We ran optPBE-vdW on monoclinic ordered In0.5Ga1.5S2Te (Cm) and found that its volume per atom is 28.2 Å³ per atom.

When the (0001) surface of GdPdZn (P-62m) (ending in Pd2Zn3 over Gd3Pd) is calculated with r2SCAN meta-GGA, the E_vac − E_F is 4.06 eV.